First-principles data

HSE06 predicts that RbFe2SnBr8 (P1) has a max abs(m) in Fe atomic spheres of 3.92 μ_B and a max abs(m) in Br atomic spheres of 0.14 μ_B.

HSE06 predicts that VCl₂F₂ (P2/c) has a max abs(m) in V atomic spheres of 0.83 μ_B.

HSE06 gives LiFeBO₃ (P1) a max abs(m) in Fe atomic spheres of 3.40 μ_B.

HSE06 predicts that strontium cerium titanium oxide (SrCeTi₂O₆) (I4̄2m) has a max abs(m) in Ce atomic spheres of 0.94 μ_B and a max abs(m) in Ti atomic spheres of 0.53 μ_B.

HSE06 predicts that barium ruthenium nitride (Ba₈Ru₃N₈) (C2/m) has a max abs(m) in Ru atomic spheres of 0.66 μ_B and a max abs(m) in N atomic spheres of 0.18 μ_B.

HSE06 predicts that CaNiMnO(PO₄)₂ (Pnma) has a max abs(m) in Mn atomic spheres of 2.39 μ_B and a max abs(m) in Ni atomic spheres of 1.72 μ_B.

HSE06 gives barium hafnium iridium oxide (Ba₂HfIrO₆) (R3̄m) a max abs(m) in Ir atomic spheres of 0.52 μ_B.

HSE06 gives cadmium rhodium fluoride (CdRhF₆) (R3̄) a max abs(m) in Rh atomic spheres of 0.63 μ_B.

HSE06 predicts that gadolinium magnesium cobalt oxide (Gd₂MgCoO₆) (R3̄) has a max abs(m) in Gd atomic spheres of 6.87 μ_B and a max abs(m) in Co atomic spheres of 0.98 μ_B.

HSE06 gives RuIrO4 (I41md) a max abs(m) in Ru atomic spheres of 1.01 μ_B and a max abs(m) in Ir atomic spheres of 0.38 μ_B.

HSE06 gives CaCuTeO₅ (C2/c) a max abs(m) in Cu atomic spheres of 0.76 μ_B.

HSE06 predicts that Na₄Co₇(PO₄)₆ (Cm) has a max abs(m) in Co atomic spheres of 2.64 μ_B.

HSE06 gives barium vanadium fluoride (Ba₂VF₆) (P2₁/c) a max abs(m) in V atomic spheres of 2.23 μ_B.

HSE06 predicts that iridium(IV) fluoride (P2₁/c) has a max abs(m) in Ir atomic spheres of 0.47 μ_B and a max abs(m) in F atomic spheres of 0.13 μ_B.

HSE06 predicts that cadmium vanadium chloride (Cd₃VCl₈) (R3̄m) has a max abs(m) in V atomic spheres of 2.52 μ_B.

HSE06 gives copper titanium oxide (Cu₃TiO₄) (P2/m) a max abs(m) in Cu atomic spheres of 0.74 μ_B and a max abs(m) in O atomic spheres of 0.12 μ_B.

HSE06 gives potassium sodium mercury fluoride (K₂NaHgF₆) (P2₁/c) a max abs(m) in Hg atomic spheres of 0.36 μ_B and a max abs(m) in F atomic spheres of 0.17 μ_B.

HSE06 gives NiPtGeO₆ (P3̄1c) a max abs(m) in Ni atomic spheres of 1.80 μ_B, a max abs(m) in Pt atomic spheres of 0.30 μ_B and a max abs(m) in O atomic spheres of 0.29 μ_B.

HSE06 predicts that thallium bismuth vanadium chloride (TlBiVCl₆) (P3̄1c) has a max abs(m) in V atomic spheres of 2.51 μ_B.

HSE06 gives gold oxide (Au₃O₄) (P2₁/c) a max abs(m) in Au atomic spheres of 0.23 μ_B.

HSE06 predicts that strontium calcium rhenium oxide (Sr₂CaReO₆) (P2₁/c) has a max abs(m) in Re atomic spheres of 0.44 μ_B.

HSE06 gives C14H12CuN6O2S2 (P-1) a max abs(m) in Cu atomic spheres of 0.74 μ_B.

HSE06 predicts that Ca₂CrO₃(PO₄) (Cm) has a max abs(m) in Cr atomic spheres of 0.77 μ_B.

HSE06 predicts that silver(II) trifluoromethanesulfonate (P1̄) has a max abs(m) in Ag atomic spheres of 0.58 μ_B.